DFT results

## LiSrHfPd [P4/nmm]
r2SCAN results
unit cell volume: 195.2 Å³
number of atoms in the cell: 8
volume per atom: 24.40 Å³

## Pt2CoSi [Fmmm]
r2SCAN results
volume of the conventional unit cell: 428.9 Å³
number of formula units Z: 8

## M'-lutetium tantalate
MACE-MPA-0 (machine-learned potential) results
remark: doubtful: it relaxed to a cell whose proportions differ from the given one's by over 8%
unit cell volume: 151.5 Å³
number of formula units Z: 2

## ScGa2AlN4 [P2/m]
MACE-MPA-0 (machine-learned potential) results
volume of the unit cell: 79.38 Å³
number of formula units Z: 1
volume per atom: 9.923 Å³

## BaAu4Sn12 [Im-3]
r2SCAN results
volume of the unit cell: 903.4 Å³
number of formula units Z: 2
volume per atom: 26.57 Å³

## In6PNAs2Sb2 [Cm, #8]
vdW-DF results
unit cell volume (Z = 2): 725.7 Å³
volume per atom: 30.24 Å³

## ScTaO4 [Cmmm]
SevenNet-0 (machine-learned potential) results
conventional cell volume (12 atoms): 146.9 Å³

## Na2MgCuF6 [R3, #146]
SevenNet-0 (machine-learned potential) results
volume of the conventional unit cell (hexagonal axes, Z = 6): 741.9 Å³

## B6N3As2Sb [Cm, #8]
PET-MAD-S 1.6 (machine-learned potential) results
volume of the unit cell (Z = 2): 243.6 Å³
volume per atom: 10.15 Å³

## CoNi3Ge2Si2 [Pm, #6]
PET-OMat-S (machine-learned potential) results
volume of the unit cell: 102.3 Å³
number of formula units Z: 1

## AmReH9 [P63/mmc, #194]
r2SCAN results
unit cell volume: 188.3 Å³
number of formula units Z: 2

## Cu7Si [Immm, #71]
r2SCAN+rVV10 results
cell volume V: 182.1 Å³
number of formula units Z: 2

## D019 Ti3Ga [P63/mmc]
PBE results
cell volume V (8 atoms): 131.6 Å³

## TaCoSi [F-43m, #216]
PBEsol results
unit cell volume: 174.0 Å³
number of formula units Z: 4

## Ti4As3 [I-43d, #220]
r2SCAN results
unit-cell volume: 450.0 Å³
number of formula units Z: 4

## ZrNiGe [P-62m, #189]
r2SCAN results
unit cell volume (9 atoms): 140.1 Å³

## TiAu2 [I4/mmm, #139]
r2SCAN results
volume of the unit cell: 101.2 Å³
number of atoms in the cell: 6

## RbSrBiBr6 [P312, #149]
LDA results
conventional cell volume (Z = 1): 332.8 Å³

## Ca4AgAu5 [P4/mmm]
r2SCAN results
unit cell volume: 222.2 Å³
number of atoms in the cell: 10

## FeCoRhSbAs4 [P63mc]
r2SCAN+rVV10 results
cell volume V (Z = 2): 291.2 Å³
volume per atom: 18.20 Å³

## Gd2Ni2Sn [Cmmm, #65]
r2SCAN results
unit-cell volume (10 atoms): 205.6 Å³

## tetragonal strontium tungstate
MACE-MPA-0 (machine-learned potential) results
cell volume: 370.6 Å³
number of atoms in the cell: 24

## TmCuSi [P63/mmc]
r2SCAN results
conventional cell volume (6 atoms): 106.4 Å³
volume per atom: 17.73 Å³

## Sr6SnSiNF [F-43m]
PBEsol results
unit cell volume: 1066 Å³
number of atoms in the cell: 40